Computed values

According to r2SCAN, Sc₂SrO₂ in I4/mmm, tetragonal has a cell volume (Z = 24) of 2580 Å³.

According to PBEsol, MgCd in P6̄m2, hexagonal has a cell volume of 42.06 Å³ and a number of formula units Z of 1.

According to revPBE+D3(BJ), SnMgS₂ in P4/mmm, tetragonal has a cell volume of 83.02 Å³ and a number of formula units Z of 1.

According to r2SCAN, Sn₂Mg₄Sr in P4₂/mnm, tetragonal has a cell volume of 368.3 Å³ and a number of atoms in the cell of 14.

According to r2SCAN+rVV10, sulvanite-type Cu3TaSe4 in P-43m has a cell volume (Z = 1) of 176.8 Å³.

According to PBE, Sc6InN7 in Immm has a cell volume of 329.1 Å³, a number of atoms in the cell of 28 and a volume per atom of 11.75 Å³.

According to MACE-MPA-0 (machine-learned potential), ordered Sn₀.₂Si₀.₃Ge₀.₅ in I4̄m2, tetragonal has a cell volume (20 atoms) of 487.2 Å³.

According to r2SCAN, Mg₂CsF₅ in I4₁md, tetragonal has a cell volume (32 atoms) of 542.4 Å³ and a volume per atom of 16.95 Å³.

At the TM level, Au₃BaSi in I4mm, tetragonal shows a cell volume of 219.4 Å³, a number of atoms in the cell of 10 and a volume per atom of 21.94 Å³.

At the r2SCAN+U level, NiGeTaO₆ in P4₂nm, tetragonal shows a cell volume of 184.3 Å³, a number of atoms in the cell of 18 and a volume per atom of 10.24 Å³.

At the r2SCAN level, TcH₂ in Fm3̄m, cubic shows a cell volume of 80.52 Å³ and a number of formula units Z of 4.

According to r2SCAN+rVV10, ScSiBi₄ in C2/m, monoclinic has a cell volume (Z = 8) of 1451 Å³.